r2SCAN meta-GGA gives CuMgScS₃ (P2₁/m) a cell volume per atom of 18 A^3/atom.

r²SCAN with HSE06 band edges predicts that Cd_{Ga} in AgCd₂GaS₄ (I-42m) (growth conditions most conducive to defect formation) has a defect formation energy at mid-gap of 0.69 eV.

r2SCAN meta-GGA predicts that SrPtGe₂ (Cmcm) has a single-crystal elastic constant C44 of 40.8 GPa, a single-crystal elastic constant C55 of 31.4 GPa and a single-crystal elastic constant C66 of 36.5 GPa.

r2SCAN meta-GGA predicts that SrNd₂B₁₅H₂ (I4/mmm) has a smallest eigenvalue of the plasma frequency tensor of 0.46 eV, a ratio of the second-largest to the largest principal plasma energy of 1, a solar-weighted absorptance of a planar surface of 49 %, a luminous transmittance in daylight (10 nm film) of 85 %, a −Re(ε)/Im(ε) at a wavelength of 633 nm of 0.00 and a 633 nm reflectivity of 5 %.